Q: What does r²SCAN give for a (10-10)-oriented Ti9GeAs8 surface (P-6m2, no. 187) (remark: on the first side of (10−10), next to Ti)?
A: The Ea(H2(g) dissociative adsorption, r2SCAN) is 0.02 eV, the ΔE‡_diss(H2*, r²SCAN) is 0.25 eV, the H2 dissociation TS energy (r2SCAN) is 0.02 eV and the adsorption energy ΔE_ads of H2 dissociated into neighboring fragments, calculated with r2SCAN is -0.03 eV.